Calculated properties

| Compound | Space group | Case | Method | Result |
|---|---|---|---|---|
| RbKTe₅ | Cm, no. 8 | - | PBEsol | softest optical mode frequency at q = 0 (negative if unstable) 41.83 cm^-1 |
| PtLiAgSb | F-43m | - | SevenNet-0 (machine-learned potential) | softest optical mode frequency at q = 0 (negative if unstable) 93.77 cm^-1 |
| Mg₂Sc₂S₂Se₃ | P-3m1, no. 164 | at the lattice parameters of Mg₂Ga₂S₂Se₃ | HSE06+D3 | softest optical mode frequency at q = 0 (negative if unstable) -45.13 cm^-1 |
| Cs2RbInF6 | R-3 | - | r2SCAN | softest optical mode frequency at q = 0 (negative if unstable) 18.19 cm^-1; one-third of the trace of the high-frequency dielectric tensor 2.173; long-wavelength refractive index n_∞ averaged over polarisation directions 1.474; optical birefringence (extraordinary minus ordinary) -0.001 |
| Cu2ZnSiS4 | Pmn21 | +1.5% uniaxial strain along [001] | r2SCAN | softest optical mode frequency at q = 0 (negative if unstable) 67.09 cm^-1; one-third of the trace of the high-frequency dielectric tensor 6.706; long-wavelength refractive index n_∞ averaged over polarisation directions 2.590 |
| In₃P₂As | Pmn2₁, no. 31 | - | GFN1-xTB (tight binding) | softest optical mode frequency at q = 0 (negative if unstable) 22.77 cm^-1 |
| SrW2O6 | C2/m | -0.5% biaxial strain in the (001) plane | r2SCAN | softest optical mode frequency at q = 0 (negative if unstable) 109.9 cm^-1 |
| HfMnGa | I4mm, no. 107 | - | PBEsol | softest optical mode frequency at q = 0 (negative if unstable) 166.2 cm^-1 |
| CuSnBi | P6₃mc, no. 186 | pressurized to 4 GPa | r2SCAN | softest optical mode frequency at q = 0 (negative if unstable) 37.06 cm^-1 |
| In3Al2P2Sb3 | R3m | - | N12 | softest optical mode frequency at q = 0 (negative if unstable) 27.94 cm^-1 |
| In2AlP2As | Cm | - | HSE06 | softest optical mode frequency at q = 0 (negative if unstable) 48.87 cm^-1 |
| Pd₆Te₃Se | R3, no. 146 | - | PBEsol | softest optical mode frequency at q = 0 (negative if unstable) 75.60 cm^-1 |
| CoPdGe₄ | R-3m, no. 166 | - | r2SCAN | softest optical mode frequency at q = 0 (negative if unstable) 57.51 cm^-1 |
| CuAl₅ | C2/m, no. 12 | - | MACE-MPA-0 (machine-learned potential) | softest optical mode frequency at q = 0 (negative if unstable) 86.93 cm^-1 |
| CsRbZnTe | F-43m, no. 216 | - | r²SCAN+D3(BJ)-ATM | softest optical mode frequency at q = 0 (negative if unstable) 43.74 cm^-1; one-third of the trace of the high-frequency dielectric tensor 5.864; long-wavelength refractive index n_∞ averaged over polarisation directions 2.421; optical birefringence (extraordinary minus ordinary) 0.000 |
| Nb₃Ru₄Cu | I4/mmm, no. 139 | -3.6% biaxial (001) strain at constant perpendicular cell length | PBEsol | softest optical mode frequency at q = 0 (negative if unstable) 110.4 cm^-1 |